r2SCAN+U gives Ni2Si3O6(CO3)2 (space group C2/m) a magnetic moment of 0.00 μB/formula unit.

r²SCAN predicts that YbFe₂ (space group P6₃/mmc) (remark: 4f moments left out; other calculations of this phase find no net moment) has a magnetic moment of 4.36 μB/formula unit.

r²SCAN gives Ba₂PtZn (space group Amm2) a magnetic moment of 0.00 μB/formula unit.

LDA+U gives CuAgSe₄O₁₀ (space group P1̄) a magnetic moment of 0.00 μB/formula unit.